crystal & symmetry & theory & result \\
\hline
Nb-Ni-Sn compound NbNi$_{6}$Sn & P4/mmm, #123 & GGA-PBEsol & unit-cell volume 97.44 Å³; number of atoms in the cell 8 \\
Co-Ti-Cu compound CoTi$_{2}$Cu$_{2}$ & P$\bar{3}$m1, #164 & GGA-PBEsol & volume of the conventional unit cell (5 atoms) 65.65 Å³ \\
Hf-Zn-Al compound Hf$_{2}$ZnAl$_{3}$ & R$\bar{3}$m, #166 & r²SCAN & unit cell volume (hexagonal axes) 301.1 Å³; number of atoms in the cell 18 \\
Na$_{3}$ScBr$_{6}$ (sodium scandium bromide) & P$\bar{3}$1c, #163 & GGA-PBE & unit cell volume 627.4 Å³; number of formula units Z 2; volume per atom 31.37 Å³ \\
HgS$_{4}$TeZn$_{4}$ & Cm, #8 & r²SCAN & unit cell volume 444.5 Å³; number of atoms in the cell 20 \\
potassium metaniobate & R$\bar{3}$, #148 & SevenNet-l3i5 (machine-learned potential) & unit cell volume (hexagonal axes) 476.4 Å³; number of formula units Z 6; volume per atom 15.88 Å³ \\
SnCSi4 & P2/c & PET-OMat-S (machine-learned potential) & conventional cell volume (12 atoms) 218.6 Å³; volume per atom 18.22 Å³ \\
PtIn3 & I4/mmm & HSE12 & volume of the unit cell (Z = 2) 166.7 Å³ \\
TiW$_{18}$O$_{38}$ (titanium tungsten oxide) & P3, #143 & r2SCAN+U & conventional cell volume 624.7 Å³; number of atoms in the cell 57; volume per atom 10.96 Å³ \\
La$_{2}$ZnSnSe$_{5}$ (lanthanum zinc tin selenide) & Cmc2$_{1}$, #36 & r2SCAN+rVV10 & volume of the unit cell (36 atoms) 923.8 Å³ \\
RuRh$_{2}$B$_{2}$ (ruthenium rhodium boride) & R3m, #160 & GGA-PBE & unit-cell volume (hexagonal axes, 15 atoms) 167.2 Å³ \\
CsNaBa2Hg2Te2Se2F2 & C2/m & r²SCAN & cell volume V (48 atoms) 1499 Å³; volume per atom 31.23 Å³ \\